Simulation summary

When LiAuGa2Te4 (space group I-42m) is calculated with r2SCAN+rVV10, the volume of the conventional unit cell is 466.4 Å³ and the number of formula units Z is 2. When potassium strontium zirconium oxide (KSrZr2O6) (space group P4/mmm) is calculated with optB88-vdW+U, the unit cell volume (10 atoms) is 145.9 Å³. When Ta3CP2 (space group R32) is calculated with PBE, the volume of the unit cell (hexagonal axes) is 262.5 Å³ and the number of atoms in the cell is 18. When ZrTi3Si3Ge (space group Pm) is calculated with MACE-MPA-0 (machine-learned potential), the unit cell volume (8 atoms) is 126.9 Å³ and the volume per atom is 15.86 Å³. We ran MACE-MPA-0 (machine-learned potential) on sodium indium gallium sulfide (Na2InGaS4) (space group I-4) and found that its unit cell volume is 408.0 Å³ and its number of atoms in the cell is 16. We ran r2SCAN on Mg5RhCu4 (space group P4/mmm) and found that its unit cell volume is 151.0 Å³ and its number of formula units Z is 1. When HfBeB (space group I41md) is calculated with r2SCAN, the cell volume is 134.9 Å³ and the number of atoms in the cell is 12. We ran PBEsol on barium gallium silicide (Ba4Ga3Si) (space group Pmm2) and found that its unit cell volume (Z = 1) is 261.2 Å³ and its volume per atom is 32.66 Å³. We ran r2SCAN on magnesium titanium nitride (MgTiN2) (space group R-3m) and found that its unit cell volume (hexagonal axes, Z = 3) is 118.1 Å³ and its volume per atom is 9.840 Å³. We ran PET-OMat-S (machine-learned potential) on Ta2NbP3 (space group P-62m) and found that its unit cell volume (6 atoms) is 96.16 Å³. We ran r2SCAN+rVV10 on the Ta-Ni-In compound TaNi6In (space group P4/mmm) and found that its unit-cell volume is 97.04 Å³ and its number of formula units Z is 1. When tantalum boride (Ta3B4) (space group Immm) is calculated with r2SCAN-L, the volume of the unit cell (14 atoms) is 145.1 Å³ and the volume per atom is 10.37 Å³. We ran SevenNet-0 (machine-learned potential) on the Fe-Ir-Mn compound FeIrMn2 (space group Fm-3m) and found that its volume of the conventional unit cell (16 atoms) is 207.5 Å³. When Ba2SiTe4 (space group P2_1/m) is calculated with r2SCAN, the unit-cell volume is 535.6 Å³ and the number of atoms in the cell is 14. We ran r2SCAN on yttrium ruthenium oxide (Y2RuO5) (space group Pnma) and found that its conventional cell volume is 436.2 Å³ and its number of formula units Z is 4. We ran r2SCAN on the Ni-Au-Bi compound NiAuBi2 (space group P-3m1) and found that its unit-cell volume (Z = 1) is 89.84 Å³.